DFT results

According to MACE-MPA-0 (machine-learned potential), Hf2PdSi2 (No. 12) has a shear modulus (Hill average) of 77.29 GPa, a Young's modulus (Hill average) of 200.0 GPa, a Poisson's ratio (Hill average) of 0.294, a longitudinal speed of sound in a polycrystal of 5.057 km/s, a transverse speed of sound in a polycrystal of 2.732 km/s and an elastic Debye temperature of 355.4 K. According to HSE06, CdHgMn2Te4 (No. 156) (remark: not the ground state) has a volume of 34 Å³/atom. At the r2SCAN+rVV10 with HSE06 band edges level, a film of LiAlSi(110) on CuGaS2(110) shows a valence offset (film less substrate) of 0.859 eV and a conduction offset (film less substrate) of -0.861 eV. According to HSE06, Ra2EuRhO6 (No. 225) has a calculated least direct gap of 0.37 eV. According to r²SCAN, NiCoTe2 (P-3m1) has a volume of 19 Å³/atom. According to r2SCAN+U, SrNi2F8 (No. 5) has a switching barrier upper bound of 218 meV/atom. At the r2SCAN+U level, CsRbUCl6 (No. 163) shows a distance to the next valence band of its spin of 0.00 eV and a distance to the valence top of the other spin of 1.41 eV. According to r²SCAN, SrCu5Au7 (No. 44) has a mean Bader charge (Sr) of 1.44 e, a mean Bader charge (Cu) of 0.23 e and a mean Bader charge (Au) of -0.37 e. According to r2SCAN+rVV10, LiAg2Bi3Se6 (No. 12) has an energy above hull of 2 meV/atom, a cohesive energy of 3.15 eV/atom, a density of 7.56 g/cm³ and a formation energy with spin-orbit coupling of -0.429 eV/atom. At the PBEsol+DMFT level, manganese dihydride (No. 139) (under 15 GPa) (remark: not the ground state) shows a largest lasting moment of a d shell in the paramagnet of 0.996 μB, a largest instantaneous moment of a d shell of 2.102 μB and a mass enhancement of the quasiparticles of 2.257. According to r²SCAN, a neutral O vacancy in Zr5Ge3O (P63/mcm) (36-atom cell, from the pure elements) has a formation energy of 5.2 eV. According to r²SCAN, the point defect V_N× in 3R beta-copper(I) thiocyanate (No. 160) (in the nitrogen-rich limit) has a unrelaxed formation energy of 4.36 eV and a change of net moment of 1 μB. At the r²SCAN level, La6AuZn5 (No. 71) shows a states at the Fermi level per eV per atom of its element (La 5d) of 1.43, a states at the Fermi level per eV per atom of its element (La 4f) of 0.13, a states at the Fermi level per eV per atom of its element (Au 5d) of 0.14 and a states at the Fermi level per eV per atom of its element (Zn 3d) of 0.021. According to r²SCAN, BiInTeO6 (P-31c) has an elastic constant (C11) of 259 GPa, an elastic constant (C12) of 130 GPa, an elastic constant (C13) of 95.6 GPa, an elastic constant (C33) of 150 GPa, an elastic constant (C44) of 72.3 GPa and an elastic constant (C15) of 18.2 GPa. According to r2SCAN+rVV10, Ba6P3O (Cmc21) has a mean on site force constant (Ba) of 62 N/m, a mean on site force constant (P) of 57 N/m and a mean on site force constant (O) of 70 N/m. At the r²SCAN level, AgAu2Zn2 (C2/m) shows a mean interband ε2 from 800 to 2500 nm of 32. At the r2SCAN+rVV10 with HSE06 band edges level, the point defect V_Zn in Hg2ZnTe3 (No. 9) shows a transition level above valence band (0/-1) of 0.01 eV, a transition level below conduction band (0/-1) of 0.65 eV, a transition level above valence band (-1/-2) of 0.06 eV and a transition level below conduction band (-1/-2) of 0.60 eV. At the r2SCAN+rVV10 level, a film of ZnSe(110) on trigonal Si3N4(10-10) shows a work of separation of 1.29 J/m², a shortest distance across of 1.93 Å and an interface dipole of 1.27 eV. According to r²SCAN, Zr5GaSi3 (No. 193) has a mean interband ε2 from 800 to 2500 nm of 28. At the optB86b-vdW level, pseudo-hollandite TlCr5Se8 shows a calculated band gap of 0.3 eV. At the r²SCAN level, MgNi6Al5 (No. 71) shows a permittivity at 633 nm (ε1) of -0.10 and a permittivity at 633 nm (ε2) of 7.6. According to r²SCAN, Ca3Mo2O7 (No. 36) has a lowest optical vibration at Γ of 94 cm⁻¹. According to r2SCAN+rVV10, the A15 Ta3Au (221) surface (No. 223) has a surface energy of 2.9 J/m2. At the GW (G0W0@HSE06) level, zinc-blende CdSe (F-43m) (start: HSE06) shows a calculated band gap of 2.0 eV. As measured, it has a band gap of 1.7 eV (sphalerite, 300 K, direct).